First-principles data

Al4Cu2Ni3Pt (space group P3m1, trigonal)
functional: PET-OMat-S (machine-learned potential)
volume of the unit cell (Z = 1): 140.1 Å³

LuMg2B6 (space group Cmmm, orthorhombic)
functional: PET-OMAD-S (machine-learned potential)
volume of the unit cell (Z = 2): 179.2 Å³
volume per atom: 9.956 Å³

TiVCN (space group R3m, rhombohedral)
functional: r²SCAN
volume of the unit cell (hexagonal axes): 111.5 Å³
number of formula units Z: 3

Al3Zn2Y (space group P6/mmm, hexagonal)
functional: r²SCAN+SOC
volume of the unit cell: 107.3 Å³
number of formula units Z: 1

ZnMgO2 (space group Cmmm, orthorhombic)
functional: r²SCAN
volume of the unit cell: 197.3 Å³
number of atoms in the cell: 16

CrV4Ti (space group P21/m, monoclinic)
functional: r²SCAN
volume of the unit cell: 170.4 Å³
number of formula units Z: 2

tetragonal VLaO4
functional: HSE06
volume of the unit cell: 362.8 Å³
number of formula units Z: 4

ScLaO3 (space group R-3, rhombohedral)
functional: r²SCAN
volume of the unit cell (hexagonal axes, 30 atoms): 431.0 Å³

Mg3Zn2Se5 (space group C2/m)
functional: PBEsol
volume of the unit cell: 389.6 Å³
number of formula units Z: 2
volume per atom: 19.48 Å³

α-Sn (space group Fd-3m)
functional: LDA
volume of the unit cell (8 atoms): 268.7 Å³

HfSe (space group P-6m2, hexagonal)
functional: BEEF-vdW
volume of the unit cell: 39.18 Å³
number of atoms in the cell: 2

SnZnIrCa (space group Cmc21, orthorhombic)
functional: r²SCAN
volume of the unit cell: 327.2 Å³
number of formula units Z: 4

Cr2LaSiN (space group Cmcm, orthorhombic)
functional: r²SCAN
volume of the unit cell: 321.2 Å³
number of formula units Z: 4

Zr3C (space group P6322, hexagonal)
functional: r²SCAN
volume of the unit cell (Z = 2): 153.1 Å³
volume per atom: 19.14 Å³

W5Nb (space group Cmmm, orthorhombic)
functional: PET-OMAD-S (machine-learned potential)
volume of the unit cell (12 atoms): 191.8 Å³
volume per atom: 15.98 Å³

B20 CoSi (space group P213, cubic)
functional: PBE0
volume of the unit cell: 87.60 Å³
number of atoms in the cell: 8
volume per atom: 10.95 Å³